First-principles data

crystal	symmetry	functional	result
ordered Hf₀.₈Zr₀.₂C	I4/m, tetragonal	MACE-MPA-0 (machine-learned potential)	cell volume 254.1 Å³; number of atoms in the cell 20; volume per atom 12.70 Å³
SnSi₂Ge₃	P3m1, trigonal	optB88-vdW	cell volume V 296.2 Å³; number of atoms in the cell 12
PbTiO4	Pca21	r²SCAN+rVV10	conventional cell volume 280.1 Å³; number of atoms in the cell 24
Pb₃SnTi₂O₉	Cmmm, orthorhombic	r2SCAN	unit cell volume 381.4 Å³; number of atoms in the cell 30; volume per atom 12.71 Å³
VTa₂Si₆	Fmmm, orthorhombic	PBE	cell volume 513.4 Å³; number of formula units Z 4
Pb₄HgTe₅	I4/mmm, tetragonal	GFN1-xTB (tight binding)	volume of the conventional unit cell 593.5 Å³; number of formula units Z 2
Ca₆Zn₅Sn	Immm, orthorhombic	r2SCAN	volume of the unit cell 601.6 Å³; number of formula units Z 2
TiCu3	Pmmn	r2SCAN	unit cell volume (8 atoms) 100.8 Å³
PbSc₂ZrO₆	R32, rhombohedral	PBE	conventional cell volume (hexagonal axes, Z = 3) 396.0 Å³; volume per atom 13.20 Å³
CsCu₄P₃	R3̄m, rhombohedral	SCAN+rVV10	cell volume (hexagonal axes) 435.1 Å³; number of atoms in the cell 24
MnIrCoAl	P4₂22, tetragonal	SevenNet-0 (machine-learned potential)	volume of the conventional unit cell 207.9 Å³; number of atoms in the cell 16
Cd₃Hg₂S₂Te₃	Cm, monoclinic	PBEsol	conventional cell volume 608.0 Å³; number of formula units Z 2; volume per atom 30.40 Å³
HfZrTi₂O₈	Pm, monoclinic	PBE	unit cell volume 133.3 Å³; number of atoms in the cell 12; volume per atom 11.11 Å³
SnO	Pmn2₁, orthorhombic	rev-vdW-DF2	unit cell volume (4 atoms) 76.13 Å³
WC-type MoN	-	r2SCAN	cell volume 20.15 Å³; number of formula units Z 1; volume per atom 10.07 Å³
rhombohedral Ni₃S₂	-	MACE-MPA-0 (machine-learned potential)	conventional cell volume (hexagonal axes, 15 atoms) 201.3 Å³; volume per atom 13.42 Å³
Pd₄Ag₂ZnCd	P4/mmm, tetragonal	r²SCAN+SOC	conventional cell volume 126.2 Å³; number of formula units Z 1
Pr4Sc5Rh7O24	P21/c	r2SCAN	cell volume 916.0 Å³; number of atoms in the cell 80
Sc₃Bi₂	R3̄m, rhombohedral	PBEsol	volume of the unit cell (hexagonal axes, 30 atoms) 782.3 Å³; volume per atom 26.08 Å³
Bi₂CuPdO₆	P2₁/c, monoclinic	r²SCAN+U	cell volume V (20 atoms) 253.6 Å³
CaAuGa₆	P4/mmm, tetragonal	PBEsol	unit-cell volume (Z = 1) 156.7 Å³; volume per atom 19.58 Å³
Na₂AuSb	Cmcm, orthorhombic	optB88-vdW	cell volume V (16 atoms) 412.8 Å³; volume per atom 25.80 Å³
Ga2SiSe	I-42d	HSE06	unit-cell volume 373.8 Å³; number of formula units Z 4
CdSnSb₂	Fdd2, orthorhombic	PBEsol	unit-cell volume (Z = 8) 1097 Å³